LiO<sub>6</sub>OsSm<sub>2</sub> (space group P2<sub>1</sub>/c) by DFT-r2SCAN -> u<sub>rms</sub>(Os) along a at 298 K 0.059 Å, √⟨u_b²⟩ of Os at 298 K 0.059 Å, 298 K rms displacement ⟨u_c²⟩^(1/2) of osmium atoms 0.058 Å, u<sub>rms</sub>(O) along a at 298 K 0.082 Å, √⟨u_b²⟩ of O at 298 K 0.079 Å, 298 K rms displacement ⟨u_c²⟩^(1/2) of oxygen atoms 0.080 Å
BeO<sub>6</sub>Sc<sub>2</sub>Ti (space group Pnma) by DFT-r2SCAN -> calculated density 3.84 g/cm3, E<sub>coh</sub> 6.85 eV atom⁻¹